We ran r²SCAN+U on CoCrZrO5 (space group P-1) and found that its unit-cell volume (Z = 8) is 672.6 Å³ and its volume per atom is 10.51 Å³.

We ran PET-OMAD-S (machine-learned potential) on InAl2Sb3 (space group I-4m2, no. 119) and found that its volume of the unit cell (Z = 2) is 369.8 Å³.

We ran r²SCAN on Ni5GeP2 (space group Immm, no. 71) and found that its volume of the conventional unit cell (16 atoms) is 189.0 Å³.

When BaTa2O6 (space group P4/mmm, no. 123) is calculated with HSE, the cell volume (9 atoms) is 126.4 Å³ and the volume per atom is 14.04 Å³.